Simulation summary

crystal; space group; system; lab value; method; remark; result
Fe2Pt9Ga; P4/mmm; -; -; DFT (r2SCAN); -; "Fe-3d N(EF) per eV per Fe atom 0.32; Pt-5d N(EF) per eV per Pt atom 0.77; Ga-4s N(EF) per eV per Ga atom 0.048; Ga-4p N(EF) per eV per Ga atom 0.084"
Os4ZnAl6Si; P1; -; -; DFT (r2SCAN); -; total magnetic moment per atom 0.0 μ_B/atom
YAl; Cmcm; -; -; DFT (r2SCAN); -; "pressure derivative of the highest mode frequency 6.7 cm-1/GPa; mode Grüneisen parameter of the highest-frequency phonon 1.25; lowest Grüneisen parameter among modes from 50 cm-1 upward 1.04; B0 63 GPa"
BeZrIrAl; P-42m; -; -; DFT (r2SCAN); -; "electronic DOS in a window of about ±0.4 eV centered on the Fermi energy 0.290 states/eV per atom; energy relative to the ordered F-43m structure 117.0 meV/atom"
InSe(0001) (P63/mmc)/orthorhombic Al4CO4(110); -; -; -; r2SCAN+rVV10 with HSE06 band edges; -; "valence-band offset (InSe minus Al4CO4) 1.28 eV; conduction-band offset (InSe minus Al4CO4) -2.81 eV"
TiVN2; P4/mmm; (1 1 0) slab, outermost layer TiVN2, subsurface TiVN2; -; DFT (r2SCAN); -; V magnetic moment (topmost sites, within atomic spheres) 1.27 Bohr magnetons
Ba8CoNb6O24; P-3m1; double counting: following, kelvin: 600; -; r2SCAN+DMFT at 600 K, paramagnetic; -; "PM-state E_gap (DMFT) 2.5 eV; largest PM-state long-lived site magnetic moment along one axis calculated with DMFT 2.86 Bohr magnetons; maximum instantaneous local moment along a single axis (DMFT) 2.89 Bohr magnetons"
Fe2Co; P-3m1; -; -; DFT (r2SCAN); -; total magnetic moment per atom 2.4 μ_B/atom
InGaSSe; Pmn21; (110) surface, 11.8 Å film; -; DFT (LDA); doubtful: it includes the strain energy of another functional's geometry; surface energy γ 0.3 J/m2
CuAl2S4; Fd-3m; -; -; DFT (r2SCAN); -; "lowest of the three principal plasma energies 2.60 eV; ratio of the second-largest to the largest principal plasma energy 1; planar-surface αs 64 %; daylight transmittance at a film thickness of 200 nm 34 %; LSPR quality factor −ε′/ε″ (λ = 555 nm) 0.00; reflectance R at λ = 555 nm 8 %"
RbPb2Br5; I4/mcm; -; -; r2SCAN+rVV10; -; "K/G 1.70; longitudinal wave speed cL 2.51 km s⁻¹; shear sound velocity 1.44 km s⁻¹; Debye velocity 1.60 km s⁻¹; Debye temperature 150 K; κ_min 0.30 W/m-K"
tetragonal CsAuBr3 perovskite; I4/mmm; -; -; r2SCAN+rVV10; -; incompressibility 20 GPa
Cs3RbOs2O8; P-3m1; -; -; r2SCAN shifted to the HSE06 gap; -; "refractive index in the long-wavelength limit 1.81; optical permittivity ε_opt 3.27; refractive index at a wavelength of 589 nm 1.87; optical birefringence (λ → ∞) 0.055; optical anisotropy Δn (589 nm) 0.059; lowest photon energy with direct absorption coefficient α_dir ≥ 1 μm⁻¹ 2.56 eV"
Cu2MgSiSe2S2; Fmm2; Li_{Mg}, growth conditions most conducive to defect formation; -; r2SCAN with HSE06 band edges; -; "E_form at the VBM (q = 0) 0.65 eV; E_form at the VBM (q = -1) 0.79 eV"
MoAlB MAB phase; Cmcm; -; density 6.373 g/cm³; r2SCAN+rVV10; -; "theoretical density 6.43 g/cm³; formation energy with respect to competing phases -44 meV/atom; energy of cohesion 5.83 eV per atom; total DOS at the Fermi energy 0.22 per eV per atom"
Sc4BiSe2; Cmcm; -; -; DFT (r2SCAN); -; "dip position in the reflection spectrum 460 nm; minimum reflectance of the dip 29 %"
Au5Sn; R32; In substituting for Au (next to 10 Au and 2 Sn), 1 in 20; -; DFT (r2SCAN); doubtful; electronic DOS in a window of about ±0.4 eV centered on the Fermi energy 0.237 states/eV per atom
CsK4CuO2Se; P4/mmm; -1.5% [001] uniaxial strain; -; LDA+U; -; calculated bandgap energy 1.5 eV
K2HgSnO4; C2; -; -; r2SCAN shifted to the HSE06 gap; -; "index of refraction along b at a wavelength of 589 nm 1.88; refractive index at 589 nm in a direction 4° from the a axis 1.89; n(589 nm) nearly ⊥ ab 2.04"
TiNi4Ga3; P4/mmm; -; -; DFT (r2SCAN); -; "Ti-3d N(EF) per eV per Ti atom 0.96; Ni-3d N(EF) per eV per Ni atom 0.55; Ga-4s N(EF) per eV per Ga atom 0.052; Ga-4p N(EF) per eV per Ga atom 0.25"
Ag2CdSiS4; Pmn21; +2.4% equibiaxial strain in (010), other strain components zero; -; DFT-PBEsol; doubtful; "orientationally averaged electronic relative permittivity εr,∞ 6.803; n_avg (long-wavelength limit, mean over directions) 2.608"
InAl3BSb5; R3m; -; -; PET-MAD-S 1.6 (machine-learned potential); -; lowest optical phonon frequency at Γ (imaginary shown as negative) 29.23 cm-1
Sr2FeScAsO3; P4/nmm; -; -; DFT (r2SCAN); -; "shear modulus G 54.0 GPa; Young modulus 135 GPa; Poisson ratio (ν) 0.25; theoretical density 5.06 g/cm³; bulk modulus 88.7 GPa; A^U 0.23"
Zr2Pt9Sb; P4/mmm; -; -; DFT (r2SCAN); -; "unscreened plasma energy of the conduction electrons 2.17 eV; lowest principal unscreened plasma frequency 1.35 eV; ħω of the lowest plasmon 12.89 eV; fraction of incident sunlight absorbed by an opaque specimen 43 %; luminous transmittance T_lum for a 10 nm thin film 13 %; spectral width of the indefinite-permittivity range 0.00 eV"
MnIr3; Cmmm; -; -; DFT (r2SCAN); -; "N(EF) including spin-orbit coupling 0.87 per eV per atom; atomisation energy per atom including spin-orbit effects 5.85 eV per atom"
V4MnNiIrSn; Pmm2; -; -; DFT (r2SCAN); -; total magnetic moment per atom 0.0 μ_B/atom
La2O3-Ta2O5 glass (40 mol% Ta2O5, balance La2O3); -; -; -; r2SCAN+rVV10; "a learned potential made the glass; this method failed its lab check; its conductivities tend to be low"; "thermal conductivity (Allen-Feldman, 100 K) 0.381 W/m-K; thermal conductivity (Allen-Feldman, 150 K) 0.496 W/m-K; thermal conductivity (Allen-Feldman, 200 K) 0.577 W/m-K; thermal conductivity (Allen-Feldman, 250 K) 0.634 W/m-K; thermal conductivity (Allen-Feldman, 400 K) 0.723 W/m-K; thermal conductivity (Allen-Feldman, 500 K) 0.750 W/m-K"
TiTa2Nb2B6; Cmmm; -; -; DFT (r2SCAN); -; "plasma frequency 4.27 eV; Fermi velocity vF (rms) 6.07 ×10⁵ m/s; interconnect figure of merit ρλ 17.3 ×10⁻¹⁶ Ω m²; ωp,min 4.07 eV; maximum plasma frequency 4.63 eV; ρ0λ along the best axis 14.7 ×10⁻¹⁶ Ω m²"
zinc-blende ZnTe; -; Pd interstitial migration, q=0; -; DFT (r2SCAN); this method missed its lab check; three-dimensional diffusion barrier 0.25 eV
InNbO3; R-3; -; -; rVV10; -; average volume per atom 17 Å³ per atom
Y2MgMnO6; C2/m; (1 1 0) slab, outermost layer a half layer of Mg, subsurface O; -; r2SCAN+U; -; "unoccupied surface-state depth (Ec − Ess) 0.59 eV; mean tensile surface stress (τ11 + τ22)/2 -1.3 N/m"
ErSi (erbium monosilicide); Cmcm; -; -; DFT (r2SCAN); -; "ε2^inter(0.5 eV) 9.9; ε2^inter(0.75 eV) 20; ε2^inter(1 eV) 19; ε2^inter(1.25 eV) 15; ε2^inter(1.5 eV) 12; ε2^inter(2 eV) 14"